DFT results

HSE06 hybrid DFT predicts that Nb replacing Sc (Nb_Sc) in amorphous Sc2O3 (arithmetic mean over sites) (remark: this method missed its lab check; a learned potential made the glass) has a vertical transition level (0 → +1) relative to the valence band maximum of 3.07 eV and an energy separation from the vertical 0 → +1 level up to the conduction band edge of 2.42 eV. HSE06 hybrid DFT gives Te on Si's site in amorphous SiO2 (mean over sites) (remark: this method missed its lab check; a learned potential made the glass; HSE06 spreads holes too much in silica; only 3 of 6 sites gave a value; often inside a band) a vertical transition level (+1 → +2) relative to the valence band maximum of -1.24 eV and an energy separation from the vertical +1 → +2 level up to the conduction band edge of 8.75 eV. HSE06 hybrid DFT predicts that Fe replacing Si (Fe_Si) in amorphous La2Si2O7 (arithmetic mean over sites) (remark: this method missed its lab check; a learned potential made the glass; only 2 of 6 sites gave a value) has a vertical transition level (0 → +1) relative to the valence band maximum of -0.20 eV, an energy separation from the vertical 0 → +1 level up to the conduction band edge of 6.25 eV, a vertical transition level (-2 → -3) relative to the valence band maximum of 6.44 eV and an energy separation from the vertical -2 → -3 level up to the conduction band edge of -0.60 eV. HSE06 hybrid DFT gives As on Te's site in amorphous TeO2 (mean over sites) (remark: this method missed its lab check; a learned potential made the glass) a vertical transition level (0 → +1) relative to the valence band maximum of 0.10 eV, an energy separation from the vertical 0 → +1 level up to the conduction band edge of 3.81 eV, a vertical transition level (0 → -1) relative to the valence band maximum of 2.48 eV and an energy separation from the vertical 0 → -1 level up to the conduction band edge of 1.44 eV. HSE06 hybrid DFT predicts that interstitial C in amorphous HfAl2O5 (mean over sites) (remark: this method missed its lab check; a learned potential made the glass) has a vertical transition level (-1 → 0) relative to the valence band maximum of 1.76 eV, an energy separation from the vertical -1 → 0 level up to the conduction band edge of 3.97 eV, a vertical transition level (-1 → -2) relative to the valence band maximum of 5.21 eV, an energy separation from the vertical -1 → -2 level up to the conduction band edge of 0.52 eV, a vertical transition level (-2 → -1) relative to the valence band maximum of 2.08 eV and an energy separation from the vertical -2 → -1 level up to the conduction band edge of 3.65 eV. HSE06 hybrid DFT predicts that N replacing O (N_O) in amorphous Zr2Al2O7 (arithmetic mean over sites) (remark: this method missed its lab check; a learned potential made the glass; often inside a band) has a vertical transition level (0 → +1) relative to the valence band maximum of -0.10 eV and an energy separation from the vertical 0 → +1 level up to the conduction band edge of 5.38 eV. HSE06 hybrid DFT gives interstitial Pt in amorphous Si3N4 (mean over sites) (remark: this method missed its lab check in oxides; a learned potential made the glass; only 2 of 6 sites gave a value) a vertical transition level (+3 → +2) relative to the valence band maximum of 0.87 eV and an energy separation from the vertical +3 → +2 level up to the conduction band edge of 3.28 eV. HSE06 hybrid DFT gives interstitial Fe (Fe_i) in amorphous Si2N2O (arithmetic mean over sites) (remark: this method missed its lab check in oxides; a learned potential made the glass; often inside a band) a vertical transition level (+1 → +2) relative to the valence band maximum of 0.28 eV and an energy separation from the vertical +1 → +2 level up to the conduction band edge of 4.40 eV. HSE06 hybrid DFT predicts that In replacing Ga (In_Ga) in amorphous Ga2O3 (arithmetic mean over sites) (remark: this method missed its lab check; a learned potential made the glass; only 2 of 6 sites gave a value) has a vertical transition level (-1 → -2) relative to the valence band maximum of 4.38 eV and an energy separation from the vertical -1 → -2 level up to the conduction band edge of -0.63 eV. HSE06 hybrid DFT gives S on O's site in amorphous Y2O3 (mean over sites) (remark: this method missed its lab check; a learned potential made the glass; only 2 of 5 sites gave a value) a vertical transition level (+1 → +2) relative to the valence band maximum of 0.01 eV and an energy separation from the vertical +1 → +2 level up to the conduction band edge of 5.21 eV. HSE06 hybrid DFT predicts that electrons trapped by the film itself in amorphous TiO2 (arithmetic mean over sites) (remark: this method missed its lab check; a learned potential made the glass) has a vertical transition level (-1 → 0) relative to the valence band maximum of 2.59 eV, an energy separation from the vertical -1 → 0 level up to the conduction band edge of 1.65 eV, a vertical transition level (-2 → -1) relative to the valence band maximum of 3.38 eV and an energy separation from the vertical -2 → -1 level up to the conduction band edge of 0.86 eV. HSE06 hybrid DFT gives C replacing N (C_N) in amorphous Hf2Si2N2O5 (arithmetic mean over sites) (remark: this method missed its lab check in oxides; a learned potential made the glass) a vertical transition level (0 → -1) relative to the valence band maximum of 2.89 eV, an energy separation from the vertical 0 → -1 level up to the conduction band edge of 1.50 eV, a vertical transition level (-1 → 0) relative to the valence band maximum of 0.66 eV and an energy separation from the vertical -1 → 0 level up to the conduction band edge of 3.72 eV. HSE06 hybrid DFT gives electrons trapped by the film itself in hydrogenated amorphous silicon, with 10% H (arithmetic mean over sites) (remark: this method missed its lab check in oxides; a learned potential made the glass) a vertical transition level (-1 → 0) relative to the valence band maximum of 1.03 eV and an energy separation from the vertical -1 → 0 level up to the conduction band edge of 0.49 eV.